Computed values

Compound	Symmetry	System	Functional	a-axis κ_ph within one 100 nm crystallite [W/m-K]	Intragrain lattice thermal conductivity along b for a grain size of 100 nm [W/m-K]	Lattice thermal conductivity κ_L of an individual 100 nm crystallite along the c axis [W/m-K]
ordered BaTe₀.₅Se₀.₅	R3̄m, No. 166	for T = 300 K	r2SCAN+rVV10	4.0	4.0	4.3
HgSSeZn	R3m, No. 160	for T = 300 K	r2SCAN+rVV10	1.7	1.7	0.63
Cd₂ClP₃	C2/c, No. 15	for T = 300 K	r2SCAN meta-GGA	1.3	0.98	1.6
At₂CLu₂	P3̄m1, No. 164	for T = 300 K	r2SCAN+rVV10	3.4	3.4	0.33